Calculated properties

tetragonal Hf₂N₂O in I4/mmm by GGA-PBEsol -> unit cell volume 170.1 Å³, number of formula units Z 2
cubic NaCu₆O₈ in Fm3̄m by r2SCAN meta-GGA -> unit cell volume (Z = 4) 735.6 Å³
rhombohedral V₂O₃ by GGA-PBEsol (remark: doubtful) -> volume of the unit cell (hexagonal axes, 30 atoms) 280.9 Å³, volume per atom 9.364 Å³
tetragonal Ba₄PbS₅ in I4 by r2SCAN+rVV10 -> unit cell volume (Z = 2) 630.8 Å³
tetragonal LaMnCrGe₂ in I4̄m2 by PET-OMat-S (machine-learned potential) (remark: not the ground state) -> unit-cell volume (Z = 2) 189.1 Å³
cubic Rh₃Pt in Pm3̄m by WC -> unit-cell volume (4 atoms) 55.97 Å³
cubic VZn₃ in Fm3̄m by HSE06 hybrid DFT -> unit cell volume 237.1 Å³, number of atoms in the cell 16
tetragonal ScGeSbO₆ in P4₂nm by r2SCAN meta-GGA -> conventional cell volume (Z = 2) 196.4 Å³
tetragonal LiAg₂SbS₄ in I4̄ by HSE12s -> unit cell volume 377.2 Å³, number of atoms in the cell 16
hexagonal Pt₆HfGe₄ in P6̄m2 by WC -> conventional cell volume 180.9 Å³, number of formula units Z 1, volume per atom 16.45 Å³
BeMnO3 in R-3c by r2SCAN meta-GGA -> volume of the conventional unit cell (hexagonal axes) 246.6 Å³, number of formula units Z 6
CaCd(SeO3)2 in P21/c by r2SCAN meta-GGA -> volume of the conventional unit cell 302.6 Å³, number of atoms in the cell 20
tetragonal LaAg₂Pb₂ in I4/mmm by PET-OMat-S (machine-learned potential) -> volume of the unit cell 272.2 Å³, number of atoms in the cell 10
cubic Ba₂LaPO₆ in Fm3̄m by GGA-PBEsol -> unit cell volume 549.6 Å³, number of formula units Z 4
monoclinic Hf₂TiNbO₈ in Cm by PW91 -> volume of the unit cell 336.1 Å³, number of atoms in the cell 24
C34H24S2 in C2/c by rVV10 -> volume of the conventional unit cell (240 atoms) 2348 Å³, volume per atom 9.785 Å³
orthorhombic CaNiCu in Imma by r2SCAN meta-GGA -> cell volume V (Z = 4) 190.1 Å³, volume per atom 15.84 Å³
Hg8Te7Se in F-43m by r2SCAN+rVV10 -> unit cell volume 2180 Å³, number of formula units Z 4
hexagonal Au₂CuSn₃ in P6̄m2 by r2SCAN meta-GGA -> conventional cell volume 258.1 Å³, number of formula units Z 2
rutile WO2 in P42/mnm by GGA-PBE -> cell volume V 67.74 Å³, number of atoms in the cell 6
tetragonal BaMnGa₂Ge in P4/mmm by HSE06 hybrid DFT -> cell volume V (5 atoms) 102.2 Å³
tetragonal MgCdTe₂ in P4̄m2 by r2SCANh -> unit cell volume 137.0 Å³, number of formula units Z 1
monoclinic In₅N₂PSbAs in Cm by HSE06 hybrid DFT -> unit-cell volume (20 atoms) 456.0 Å³
monoclinic MgScTa₂N₄ in P2/m by r2SCAN meta-GGA -> cell volume (8 atoms) 84.64 Å³
HgZnTe2 in P3m1 by PBE+D3 -> cell volume 126.1 Å³, number of formula units Z 1
Zn6S5Se in C2/m by GGA-PBEsol -> unit cell volume (24 atoms) 389.2 Å³
tetragonal Hf₃TiRu₂ in P4/mmm by r2SCAN meta-GGA -> unit-cell volume 107.2 Å³, number of formula units Z 1
Ga7As3Sb4 in Cm by PET-OMAD-S (machine-learned potential) -> unit cell volume 724.8 Å³, number of formula units Z 2
orthorhombic Ta₄GaC₂ in Cmcm by r2SCAN meta-GGA -> unit cell volume (Z = 4) 383.6 Å³
Ga6P2As3Sb in P-4m2 by GGA-PBEsol -> volume of the conventional unit cell (12 atoms) 272.0 Å³
rhombohedral K₂PbSe₂O₈ in R3̄m by r2SCAN meta-GGA -> cell volume V (hexagonal axes, Z = 3) 594.9 Å³
monoclinic C₈H₆O₂ in P2₁/c by r2SCAN+D4 -> conventional cell volume (Z = 2) 319.0 Å³